DFT results

We ran r2SCAN meta-GGA on monoclinic Ca$_4$NiZn in C2/c and found that its unit cell volume (Z = 4) is 702.2 Å³.
We ran r2SCAN meta-GGA on cubic CaAlF$_6$ in Fm-3m and found that its unit cell volume is 527.3 Å³ and its number of formula units Z is 4.
We ran SevenNet-l3i5 (machine-learned potential) on tetragonal TaAl in P4/mmm and found that its unit cell volume (Z = 1) is 33.52 Å³.
We ran HSE06 hybrid DFT on monoclinic SrAl$_2$O$_4$ (strontium aluminate) in P2$_1$/m and found that its unit cell volume is 154.8 Å³, its number of formula units Z is 2 and its volume per atom is 11.05 Å³.